Formula  Space group  Functional  Remark  Result  experimental value
Tb<sub>2</sub>O<sub>2</sub>S  P-3m1  r²SCAN  4f levels left out  formation energy relative to the convex hull 0.0 meV per atom; crystallographic density D<sub>x</sub> 7.61 g/cm³  density 7.66 g/cm³ (hexagonal)
K3MnH6  Fm-3m  r²SCAN  -  formation energy relative to the convex hull 9 meV per atom; cohesive energy 2.20 eV/atom; crystallographic density D<sub>x</sub> 2.04 g/cm³  -
lead europium bismuth oxide Pb<sub>4</sub>Eu<sub>3</sub>BiO<sub>14</sub>  R-3m  r²SCAN  -  formation energy relative to the convex hull 3 meV per atom; cohesive energy 4.53 eV/atom; crystallographic density D<sub>x</sub> 9.03 g/cm³; E<sub>form</sub> (SOC) -1.748 eV/atom  -
gadolinium bismuth oxide Gd<sub>3</sub>Bi<sub>2</sub>O<sub>8</sub>  Cm  r²SCAN  -  formation energy relative to the convex hull 98 meV per atom; cohesive energy 5.62 eV/atom; crystallographic density D<sub>x</sub> 8.34 g/cm³; E<sub>form</sub> (SOC) -2.523 eV/atom  -
RbNpCl2F6  Immm  r2SCAN+rVV10  -  formation energy relative to the convex hull 77 meV per atom; cohesive energy 4.17 eV/atom; crystallographic density D<sub>x</sub> 3.52 g/cm³; E<sub>form</sub> (SOC) -2.824 eV/atom  -
mercury chromium sulfide HgCr<sub>2</sub>S<sub>4</sub>  Fd-3m  r²SCAN  -  formation energy relative to the convex hull 0.0 meV per atom; cohesive energy 3.60 eV/atom; crystallographic density D<sub>x</sub> 5.27 g/cm³; E<sub>form</sub> (SOC) -0.860 eV/atom  density 5.32 g/cm³ (spinel)
C18H10CrO5  P-1  r2SCAN+rVV10  -  formation energy relative to the convex hull 320 meV per atom; cohesive energy 5.52 eV/atom; crystallographic density D<sub>x</sub> 1.68 g/cm³  -
K<sub>2</sub>HgPo<sub>2</sub>  Ibam  r2SCAN+rVV10  -  formation energy relative to the convex hull 0.0 meV per atom; cohesive energy 2.24 eV/atom; crystallographic density D<sub>x</sub> 5.79 g/cm³; E<sub>form</sub> (SOC) -0.706 eV/atom  -
RbWAsO<sub>6</sub>  P312  r²SCAN  -  formation energy relative to the convex hull 85 meV per atom; cohesive energy 5.07 eV/atom; crystallographic density D<sub>x</sub> 5.21 g/cm³; E<sub>form</sub> (SOC) -1.883 eV/atom  -
zinc manganese vanadium oxide Zn<sub>2</sub>MnV<sub>3</sub>O<sub>8</sub>  C2/m  r2SCAN+U  -  formation energy relative to the convex hull 11 meV per atom; crystallographic density D<sub>x</sub> 5.18 g/cm³  -
SrScS<sub>2</sub>F  P4/mmm  r²SCAN  -  formation energy relative to the convex hull 60 meV per atom; cohesive energy 5.35 eV/atom; crystallographic density D<sub>x</sub> 3.46 g/cm³  -
francium sodium gadolinium chloride Fr<sub>2</sub>NaGdCl<sub>6</sub>  Fm-3m  r2SCAN+rVV10  -  formation energy relative to the convex hull 0.0 meV per atom; crystallographic density D<sub>x</sub> 4.49 g/cm³; E<sub>form</sub> (SOC) -2.499 eV/atom  -
Rb2KZn2F7  I4/mmm  r²SCAN  -  formation energy relative to the convex hull 0.0 meV per atom; cohesive energy 3.80 eV/atom; crystallographic density D<sub>x</sub> 4.32 g/cm³  -
cesium tin iodide Cs<sub>2</sub>Sn<sub>3</sub>I<sub>8</sub>  C2/m  r2SCAN+rVV10  -  formation energy relative to the convex hull 58 meV per atom; cohesive energy 2.70 eV/atom; crystallographic density D<sub>x</sub> 4.24 g/cm³; E<sub>form</sub> (SOC) -0.868 eV/atom  -
tin fluoride SnF<sub>3</sub>  P4<sub>2</sub>/mcm  r²SCAN  -  formation energy relative to the convex hull 25 meV per atom; cohesive energy 4.05 eV/atom; crystallographic density D<sub>x</sub> 4.96 g/cm³; E<sub>form</sub> (SOC) -2.571 eV/atom  -
Fr2LiTlCl6  Fm-3m  r2SCAN+rVV10  -  formation energy relative to the convex hull 0.0 meV per atom; crystallographic density D<sub>x</sub> 5.11 g/cm³; E<sub>form</sub> (SOC) -1.785 eV/atom  -